## Zr5Zn4 (space group P6_3/mcm, hexagonal)
DFT-r2SCAN results
Bader partial charge averaged over Zr sites: 0.98 e
Bader partial charge averaged over Zn sites: -1.23 e

## CuBiS2 (space group Fdd2)
vdW-DF3-opt1 results
remark: doubtful: the gap is so narrow that the bands may be crossed or inverted
calculated bandgap: 0.11 eV
experiment: CuBiS2 (Pnma): band gap 1.65 eV (approximate value)

## Zr2N (space group C2/c, monoclinic), spin-restricted
DFT-r2SCAN results
calculated bandgap: 0.00 eV

## Zr2SnC MAX phase
vdW-DF3-opt2 results
bulk elastic modulus: 136 GPa

## Ag2SbBr5 (space group Cm, monoclinic)
r2SCAN + spin-orbit coupling results
spin splitting ΔE_VB: 57 meV
conduction-band spin splitting: 5 meV
k-linear conduction-band spin-splitting coefficient: 0.10 eV Å

## amorphous Zr92Hf8 oxide
r2SCAN+rVV10 results
remark: a learned potential made the glass
gravimetric density: 5.830 g/cm^3
Young modulus: 147 GPa
average number of nearest neighbors per cation: 6.55
bond length (mean): 2.135 Å
energy of formation: -3.66 eV per atom

## C4H10Br2CuN10 (space group P-1, triclinic)
DFT (LDA) results
net spin moment: 0.04 μB per atom

## SrZrO3 (space group Imma, orthorhombic), electron transport
HSE06 + spin-orbit coupling results
Seebeck coefficient S at T = 600 K and doping concentration 1e+18 cm⁻³: -566 μV K⁻¹
Seebeck coefficient S at T = 600 K and doping concentration 1e+19 cm⁻³: -369 μV K⁻¹
Seebeck coefficient S at T = 600 K and doping concentration 1e+20 cm⁻³: -187 μV K⁻¹
Seebeck coefficient S at T = 600 K and doping concentration 1e+21 cm⁻³: -92 μV K⁻¹

## Ni3Cu (space group C2/m, monoclinic)
r2SCAN + spin-orbit coupling results
magnetic hardness parameter κ: 0.94
theoretical maximum energy product: 58 kJ/m³
spin-only magnetisation: 0.54 T

## Ta3Nb4V (space group P4/mmm, tetragonal)
DFT-r2SCAN results
magnitude of the spin contribution to the vanadium magnetic moment in the presence of SOC: 1.57 μB

## Zr3RuO (space group Cmcm, orthorhombic), (001)-oriented surface, top layer a half-occupied layer of O, then Zr
DFT-r2SCAN results
outward relaxation of surface O atoms relative to the slab center: -0.22 Å

## BaFe(SeO4)2 (space group P-1, triclinic)
r2SCAN+U results
fully spin-polarised energy range at the top of the valence band: 1.36 eV
E_CBM(opposite spin) − E_CBM: 0.14 eV

## SrTiGeO5 (space group P2_1/c, monoclinic), neutral Ti vacancy (V_Ti), at the Ti-rich extreme
DFT-r2SCAN results
change in total magnetic moment: 0.0 μB

## Ba8IrO2 (space group C2/m, monoclinic)
DFT-r2SCAN results
crystal elongation from the Wulff construction: 1.27
Wulff shape flatness: 1.285
largest {hkl} Wulff area fraction: 41 %
Wulff-shape surface energy Σγ_hkl A_hkl/ΣA_hkl: 0.27 J/m²
5 nm particle formation energy: -0.976 eV per atom
ECS sphericity: 0.88

## Fr2LiAlAs2 (space group Ibam, orthorhombic)
r2SCAN+rVV10 results
d_NN(Al–As): 2.52 Å
d_NN(Li–As): 2.75 Å
d_NN(Fr–As): 3.61 Å

## FeSi4P4 (space group P1, triclinic)
DFT-r2SCAN results
static k value: 18.0

## Cu2HgTiTe4 (space group P-42m)
DFT-r2SCAN results
formation enthalpy: -0.43 eV per atom

## RbBiCoF6 (space group P3, trigonal)
r2SCAN+U shifted to the HSE06 gap results
static index of refraction (electronic only): 1.57
high-frequency dielectric constant ε_∞: 2.46
refractive index at 589 nm: 1.59
Δn (long-wavelength limit): 0.052
Δn at 589 nm: 0.056
Abbe's number: 46

## Sc2Hf3N4 (space group P-3m1)
DFT-PBEsol results
volumetric mass density: 10.04 g/cm^3
ΔE vs. competing phases: 16 meV atom⁻¹
Fermi-level density of states: 0.44 per eV per atom

## La3SbS6 (space group Cmc2_1, orthorhombic), La-site Mg (Mg_La), at (0.19, 0.4, 0.08) on the 8b Wyckoff position
DFT-HSE06 results
remark: further charges may be stable
transition level (+/−) above E_v: 0.42 eV
transition level (+/−) below E_c: 1.57 eV

## C4H14MoN2S4 (space group P-1, triclinic)
r2SCAN + spin-orbit coupling results
spin splitting ΔE_VB: 0.00 meV
valence-band spin-splitting constant: 0.00 eV Å
conduction-band spin splitting: 0.00 meV
k-linear conduction-band spin-splitting coefficient: 0.00 eV Å

## TaB2(0001)/CuBr(110) junction
r2SCAN+rVV10 results
minimum distance across the interface d_min: 2.53 Å
interface dipole barrier: -0.01 eV

## Mg2MnO4 (space group Cmmm, orthorhombic)
r2SCAN+U results
per-axis rms displacement of Mg atoms from equilibrium at 298 K: 0.071 Å
per-axis rms displacement of Mn atoms from equilibrium at 298 K: 0.053 Å
per-axis rms displacement of O atoms from equilibrium at 298 K: 0.065 Å

## SrGaAlS4 (space group P4/nbm, tetragonal)
DFT-r2SCAN results
high-frequency dielectric constant ε_∞: 4.52
ε_ion: 3.94
n: 2.13
birefringence magnitude: 0.174
sub-bandgap reflectance: 0.130
electronic polarizability α_e: 21.5 Å³ per formula unit

## CuGaTeSe (space group Cc, monoclinic), Ga-site Mg (Mg_Ga)
DFT-HSE06 results
acceptor level (0/−) above E_v: 0.04 eV
acceptor level (0/−) below E_c: 1.32 eV

## Hf2Zr3P2Te4 (space group R-3m, rhombohedral)
r2SCAN+rVV10 results
optical absorption per unit volume of a small spherical particle in water between 400 and 700 nm: 15 μm²/μm³
optical absorption per unit volume of a small spherical particle in water between 700 and 1350 nm: 5.5 μm²/μm³

## Nb3Au(100)/Ti6O(10-11) junction
r2SCAN+rVV10 results
work of separation: 4.25 J/m²
minimum distance across the interface d_min: 2.45 Å
ΔΦ (Nb3Au relative to Ti6O): 1.00 eV

## CuLi2IrH6 (space group P-3m1, trigonal)
DFT (LDA) results
calculated E_g (direct): 1.301 eV

## C10H10Cl4MnN2 (space group C2/c, monoclinic)
r2SCAN+rVV10 results
C11: 43.7 GPa
C12: 16.1 GPa
C13: 33.6 GPa
C22: 56.6 GPa
C23: 15.0 GPa
C33: 49.8 GPa

## La3Ru2Sn2 (space group Immm, orthorhombic)
DFT-r2SCAN results
plasma frequency: 2.21 eV
Fermi velocity v_F (rms): 2.72 ×10⁵ m/s
electrical resistivity times electron MFP: 29.9 ×10⁻¹⁶ Ω m²
min. plasma freq.: 1.77 eV
largest intraband plasma frequency: 2.54 eV
best-axis ρλ: 24.0 ×10⁻¹⁶ Ω m²

## PbGeSi6 (space group Cm)
DFT-r2SCAN results
volumetric mass density: 4.140 g/cm^3
mean nearest-neighbour (NN) spacing: 2.394 Å
a-axis lattice constant: 13.24 Å
lattice constant b: 3.981 Å
lattice parameter c: 6.927 Å
conventional unit-cell parameter β: 99.84 °

## La3PS2 (space group Immm, orthorhombic)
r2SCAN+rVV10 results
remark: metallic, and in good metals electrons carry most of the heat
B/G ratio: 1.79
speed of longitudinal sound waves: 5.18 km s⁻¹
transverse wave speed c_T: 2.93 km s⁻¹
average speed of sound: 3.26 km s⁻¹
Debye temperature θ_D: 328 K
minimum lattice thermal conductivity: 0.70 W/(m·K)